Calculated properties

formula	space group	functional	VB spin splitting [meV]	spin-splitting parameter α of the valence band [eV Å]	spin splitting of the conduction band [meV]	k-linear conduction-band spin-splitting coefficient [eV Å]
AuBr2Cs6H3	No. 12	r2SCAN+SOC	0.00	0.00	0.00	0.00
Br5Hg2I4Tl5	No. 140	r2SCAN+SOC	0.00	0.00	0.00	0.00